compound; symmetry; theory; result
Pd₈CuGe₂; Immm, #71; PET-OMat-S (machine-learned potential); "unit cell volume 334.7 Å³; number of atoms in the cell 22"
HfNbZn6; P4/mmm; HSE06; "conventional cell volume 126.5 Å³; number of formula units Z 1; volume per atom 15.81 Å³"
TaW₂BC; Pmc2₁, #26; PBEsol; "unit cell volume 115.6 Å³; number of atoms in the cell 10; volume per atom 11.56 Å³"
Bi4Se4IBr2Cl; Cm; HSE06+D3(BJ); "unit cell volume 739.4 Å³; number of atoms in the cell 24; volume per atom 30.81 Å³"
lead(IV) oxide (PbO₂); Pnma, #62; MACE-MPA-0 (machine-learned potential); "cell volume V 166.4 Å³; number of atoms in the cell 12"
AgAuTe4; P2/c; r²SCAN; "unit-cell volume 353.5 Å³; number of atoms in the cell 12"
TiMnGa; Imma; r²SCAN; "unit-cell volume 179.6 Å³; number of atoms in the cell 12; volume per atom 14.97 Å³"
NbWS₄; Pmma, #51; r2SCAN+D3(BJ); unit cell volume (12 atoms) 224.2 Å³
SiTe; Pnma; r2SCAN+D4; "unit cell volume 215.0 Å³; number of atoms in the cell 8"
AuAgCu₂; I4/mmm, #139; EAM (force field); "volume of the unit cell 116.7 Å³; number of formula units Z 2; volume per atom 14.59 Å³"
Sn₈W₈O₃₃; P1, #1; r2SCAN+U; "unit cell volume 667.9 Å³; number of formula units Z 1"
TiMo2; P4/nmm; r²SCAN; volume of the conventional unit cell (6 atoms) 95.72 Å³
Cu2GaRhO4; P-3m1; r2SCAN+U; "unit cell volume 90.64 Å³; number of atoms in the cell 8"
TiWO5; I4mm; PBEsol; "cell volume 242.6 Å³; number of formula units Z 2; volume per atom 17.33 Å³"
Li₃AuI₄; I4/mmm, #139; PET-MAD-S 1.6 (machine-learned potential); "unit cell volume 439.9 Å³; number of formula units Z 2; volume per atom 27.49 Å³"
In2GaAlO6; Cm; SevenNet-0 (machine-learned potential); volume of the unit cell (20 atoms) 246.6 Å³